DFT results

SrCuTeO5 (C2/c) | HSE06 hybrid DFT | magnitude of the largest Cu magnetic moment within atomic spheres 0.76 μ_B
CrSnMoO6 (P4_2nm) | HSE06 hybrid DFT | magnitude of the largest Cr magnetic moment within atomic spheres 2.47 μ_B | magnitude of the largest Mo magnetic moment within atomic spheres 0.58 μ_B
C30H16CuN6O2 (P-1) | HSE06 hybrid DFT | magnitude of the largest Cu magnetic moment within atomic spheres 0.71 μ_B
Fe4OF7 (Cm) | HSE06 hybrid DFT | magnitude of the largest Fe magnetic moment within atomic spheres 3.85 μ_B | magnitude of the largest O magnetic moment within atomic spheres 0.17 μ_B
CsZnZrTe3 (P2_1/m) | HSE06 hybrid DFT | magnitude of the largest Zr magnetic moment within atomic spheres 0.58 μ_B
Li5FeF8 (Cmmm) | HSE06 hybrid DFT | magnitude of the largest Fe magnetic moment within atomic spheres 4.09 μ_B
TlBiCuCl6 (C2) | HSE06 hybrid DFT | magnitude of the largest Cu magnetic moment within atomic spheres 0.66 μ_B
CeVBr6 (C2/m) | HSE06 hybrid DFT | magnitude of the largest V magnetic moment within atomic spheres 1.88 μ_B | magnitude of the largest Ce magnetic moment within atomic spheres 0.98 μ_B
Ag3UI2Cl6 (C2/m) | HSE06 hybrid DFT | magnitude of the largest U magnetic moment within atomic spheres 1.08 μ_B
Li2YbTaF8 (I-4) | HSE06 hybrid DFT | magnitude of the largest Ta magnetic moment within atomic spheres 0.50 μ_B
Ca2RhHfO6 (P2_1/c) | HSE06 hybrid DFT | magnitude of the largest Rh magnetic moment within atomic spheres 0.58 μ_B
Pb2NiPdO6 (R3) | HSE06 hybrid DFT | magnitude of the largest Ni magnetic moment within atomic spheres 1.68 μ_B
Li4FeSi2O7 (Cc) | HSE06 hybrid DFT | magnitude of the largest Fe magnetic moment within atomic spheres 3.33 μ_B
Ga-1212 (Sr2PrCu2GaO7) | HSE06 hybrid DFT (remark: 4f moments left out) | magnitude of the largest Cu magnetic moment within atomic spheres 0.68 μ_B
Sr2Ni3F10 (C2/m) | HSE06 hybrid DFT | magnitude of the largest Ni magnetic moment within atomic spheres 1.75 μ_B
K2SrNi(NO2)6 (Fm-3) | HSE06 hybrid DFT | magnitude of the largest Ni magnetic moment within atomic spheres 1.63 μ_B
MnWO3Cl2 (Cmcm) | HSE06 hybrid DFT | magnitude of the largest Mn magnetic moment within atomic spheres 4.18 μ_B
Mn2InO5 (Cmcm) | HSE06 hybrid DFT | magnitude of the largest Mn magnetic moment within atomic spheres 3.06 μ_B
cobaltarthurite (CoFe2(AsO4)2(OH)2·4H2O) | HSE06 hybrid DFT | magnitude of the largest Fe magnetic moment within atomic spheres 4.06 μ_B | magnitude of the largest Co magnetic moment within atomic spheres 2.63 μ_B
C20H22CuO4 (P-1) | HSE06 hybrid DFT | magnitude of the largest Cu magnetic moment within atomic spheres 0.75 μ_B
Pb2Mn2O5 (Pnma) | HSE06 hybrid DFT | magnitude of the largest Mn magnetic moment within atomic spheres 3.36 μ_B
Fr(O2)4 (Immm) | HSE06 hybrid DFT | magnitude of the largest O magnetic moment within atomic spheres 0.55 μ_B
TlCdCrF6 (Imma) | HSE06 hybrid DFT | magnitude of the largest Cr magnetic moment within atomic spheres 2.41 μ_B
CuHg2NiF8 (P-1) | HSE06 hybrid DFT | magnitude of the largest Ni magnetic moment within atomic spheres 1.75 μ_B | magnitude of the largest Cu magnetic moment within atomic spheres 0.81 μ_B